DFT results

tetragonal Pd₂MgLu₂ (space group P4/mbm, no. 127) by r²SCAN → net magnetic moment per formula unit 0.00 μB
monoclinic RuZrLi₄O₆ (space group C2, no. 5) by r²SCAN → magnetic moment per formula unit 0.00 μB
ScHfCo2 (space group Fm-3m) by LDA (VWN) → magnetic moment 0.00 μB/formula unit
V10Ge6N (space group P-31m) by r²SCAN → total magnetic moment per formula unit 0.65 μB
tetragonal PtBe₂Se₃ (space group P4̄m2, no. 115) by r²SCAN → net moment per formula unit 0.00 μB
Cu3Mo2O10 (space group P21/c) by r²SCAN (remark: the magnetic order is undecided) → net moment per formula unit 1.00 μB
orthorhombic CoYbH₄ (space group Cmcm, no. 63) by r²SCAN → magnetic moment per formula unit 1.00 μB
monoclinic NbMg₂N₃ (space group C2/c, no. 15) by r²SCAN → total magnetic moment 0.00 μB per formula unit
Hf2ZrTa3Mn6 (space group Cmmm) by r²SCAN (remark: another spin order may be lower) → magnetic moment 1.67 μB/formula unit
cubic nickel triphosphide (NiP₃) (space group Im3̄, no. 204) by r²SCAN → net magnetic moment 0.00 μB per formula unit
trigonal Be₂ScCN (space group P3m1, no. 156) by r²SCAN → net moment 0.00 μB/formula unit
tetragonal PbAlFe (space group I4mm, no. 107) by SCAN (remark: another spin order may be lower) → magnetic moment 2.43 μB/formula unit
FeCo3N (space group Pm-3m) by DFT-LDA → net magnetic moment 7.06 μB per formula unit
rhombohedral Fe₆LiGe₅ (space group R3̄m, no. 166) by r²SCAN → net magnetic moment 0.20 μB/formula unit
Ti2Cd2O (space group P-3m1) by r²SCAN → total magnetic moment per formula unit 0.00 μB
orthorhombic Pt₅CoMo₂ (space group Amm2, no. 38) by r²SCAN (remark: another spin order may be lower) → magnetic moment 2.65 μB/formula unit